Computed values

Compound & Case & Functional & Remark & Vertical charge transition level above the VBM, charge 0 to +1 [eV] & E$_{C}$ − E$_{t}$, vertical transition 0 → +1 [eV] \\
\hline
AlO glass (atomic ratio Al:O = 40:60) & Br at an interstitial site (Br$_{\mathrm{i}}$), mean over sites & hybrid DFT (HSE06) & this method missed its lab check; a learned potential made the glass; often inside a band & -0.35 & 5.80 \\